Computed values

HSE06 + spin-orbit coupling predicts that the In$_{0.1875}$Al$_{0.0625}$Ga$_{0.75}$As/Al$_{0.0625}$Ga$_{0.9375}$As$_{0.75}$P$_{0.25}$ heterojunction, coherently strained to (001)-oriented GaAs has a CBO (Al$_{0.0625}$Ga$_{0.9375}$As$_{0.75}$P$_{0.25}$ relative to In$_{0.1875}$Al$_{0.0625}$Ga$_{0.75}$As) of 0.293 eV, a VBO (In$_{0.1875}$Al$_{0.0625}$Ga$_{0.75}$As relative to Al$_{0.0625}$Ga$_{0.9375}$As$_{0.75}$P$_{0.25}$) of 0.153 eV, a computed band gap E$_g$ of In$_{0.1875}$Al$_{0.0625}$Ga$_{0.75}$As of 1.122 eV and a computed band gap E$_g$ of Al$_{0.0625}$Ga$_{0.9375}$As$_{0.75}$P$_{0.25}$ of 1.568 eV. r²SCAN gives Sc$_3$BiPO in P2$_1$/m, No. 11 a V$_{zz}$(O) of 0.64 ×10²¹ V/m², a η$_Q$(O) of 0.69, a magnitude of the O quadrupole coupling constant of 0.397 MHz and a frequency of the uppermost O NQR line of 0.111 MHz. GGA-PBEsol predicts that BeAg2I4 in I-42m has a V/N of 33.4 Å³ per atom. r²SCAN+rVV10 predicts that Li$_2$PbThTe$_4$ in P2/m, No. 10 has an energy separation between the two highest valence bands of 0.32 eV. r²SCAN+rVV10 gives yttrium(III) telluride in Fddd, No. 70 a theoretical density of 5.38 g/cm³, a decomposition energy (negative if stable) of -86 meV atom⁻¹ and a cohesive energy E$_c$ of 4.92 eV atom⁻¹. r²SCAN+rVV10 gives Ca6GaSb2 in P-62m a volume dependence of the magnetic moment, ∂ln m/∂ln V of -0.01 and a bulk modulus (K) of 37.8 GPa. r²SCAN+rVV10 gives Rb$_2$Li$_4$BiSb in Pmm2, No. 25 a computed direct gap E$_g$^dir of 0.92 eV and a computed energy gap including spin-orbit interaction of 0.75 eV. r²SCAN predicts that Nb$_2$PdPt in Cmmm, No. 65 has a shortest Nb–Nb distance of 2.80 Å, a shortest Pd–Pd distance of 2.80 Å and a shortest Pt–Pt distance of 2.80 Å. r²SCAN shifted to the HSE06 gap gives Zr$_2$ON$_2$ in P1, No. 1 a refractive index at 589 nm at 37° to the c axis of 2.68, a refractive index at 589 nm in a direction 45° from the a axis of 2.68 and a refractive index for 589 nm light polarised at an angle of 37° to the b-axis of 2.70. HSE predicts that wurtzite zinc selenide in P6$_3$mc, No. 186 has a computed band gap E$_g$ of 2.46 eV. As measured, ZnSe (P63mc) has a band gap of 2.8 eV (wurtzite, 300 K, direct). r²SCAN predicts that TiTaNb$_4$ in C2/m, No. 12 has an ε″ (interband, 0.5 eV) of 108, an ε″ (interband, 0.75 eV) of 55, an ε″ (interband, 1 eV) of 27, an ε″ (interband, 1.25 eV) of 20, an ε″ (interband, 1.5 eV) of 16 and an ε″ (interband, 2 eV) of 14. HSE gives a Si atom occupying a Nb lattice site (Si$_\text{Nb}$) in niobium monosulfide in P3m1, No. 156 (1 in 18) a density of states within about 0.4 eV of the Fermi energy of 0.482 states/eV per atom. r²SCAN predicts that Nb$_2$S in C2/m, No. 12 has a Re(ε) at 633 nm of 0.61 and an absorptive part ε$_2$ of the complex permittivity for 633 nm light of 22. HSE gives a vacancy on the In sublattice (V$_\text{In}$) in BiInTeS$_2$ in P2$_1$/m, No. 11 (remark: further charges may be stable) an ε(3+/1+) − E$_v$ of 0.45 eV, an E$_c$ − ε(3+/1+) of 1.16 eV, an ε(1+/1-) − E$_v$ of 0.84 eV, an E$_c$ − ε(1+/1-) of 0.77 eV, an ε(1-/3-) − E$_v$ of 1.18 eV and an E$_c$ − ε(1-/3-) of 0.43 eV. r²SCAN gives AgAuZn$_3$ in Cmcm, No. 63 a ħω_p (intraband, unscreened) of 6.21 eV, a minimum principal-axis bare plasma energy ħω_p,min of 5.56 eV, a lowest-energy plasmon of 8.47 eV, a −ε$_1$/ε$_2$ at 633 nm of 0.92, a fraction of incident sunlight absorbed by an opaque specimen of 24 % and a visible light transmittance of a 10 nm film of 19 %. r²SCAN+rVV10 predicts that the Mössbauer hyperfine parameters of 99Ru in BaRuB in P4/nmm, No. 129 has a δ(Ru) relative to metallic Ru of -0.12 mm/s, a Ru quadrupole coupling constant of 1.33 mm/s and a η$_Q$(Ru) of 0.00. r²SCAN+U gives InMoO$_4$ in Cmmm, No. 65 a N$_V$ (300 K) of 6.1e+19 cm⁻³, a splitting between the top valence band and the next same-spin band of 1.30 eV and an energy separation between the spin-up and spin-down valence-band maxima of 0.98 eV. r²SCAN+rVV10 gives the spinel-structured MgGa$_2$O$_4$(001)–Ag(001) interface (remark: this method failed a lab check: a work of adhesion's change between two substrates) a work of interfacial separation per unit area of 0.87 J/m², an adhesion work (no more than twice the surface energy of the metal) of 0.87 J/m² and a Young contact angle θ$_Y$ of 109 deg. r²SCAN+rVV10 gives the ilmenite-structured ZnTiO$_3$(10−14)–Pd(111) interface (remark: this method failed a lab check: a work of adhesion's change between two substrates) a work of interfacial separation per unit area of 1.30 J/m², an adhesion work (no more than twice the surface energy of the metal) of 1.30 J/m² and a Young contact angle θ$_Y$ of 108 deg. HSE predicts that Mg2HgAs2 in P3m1 has a computed band gap E$_g$ of 0.45 eV. PET-OMat-S (machine-learned potential) gives TiNiCuIn in F-43m, No. 216 a lowest optical-branch frequency at the BZ center (negative for an imaginary mode) of 129.8 cm-1. GGA-PBEsol gives SrBi$_2$S$_4$ in Cmcm, No. 63 a V/N of 25.6 Å³ per atom. r²SCAN gives Ba$_3$RhAu$_2$ in Pnma, No. 62 a 5d-projected local density of states at the Fermi level per eV per barium atom of 0.59, a 4d-projected local density of states at the Fermi level per eV per rhodium atom of 0.44 and a 5d-projected local density of states at the Fermi level per eV per gold atom of 0.048. r²SCAN+rVV10 predicts that YP(100) (Fm-3m) grown on CuAl(001) (C2/m) has an interface separation energy of 1.73 J/m², a minimum atom–atom distance between film and substrate of 2.36 Å and a contact potential difference (CPD) of -0.46 eV.